Simulation summary

## WVSiN (Pmm2, no. 25)
LDA results
remark: doubtful
unit-cell volume: 47.29 Å³
number of formula units Z: 1

## NbCu (P63/mmc)
HSE06 results
unit-cell volume: 65.23 Å³
number of formula units Z: 2